Calculations on ML PtTe2 contacted by Mg (0001) with r²SCAN+rVV10 yield a work per unit area to rigidly separate the interface of 0.671 J/m^2, an interlayer spacing at the contact of 2.61 Å, a work function Φ of the contact of 3.81 eV and a vacuum-level shift ΔE_vac upon sheet adsorption of 0.797 eV.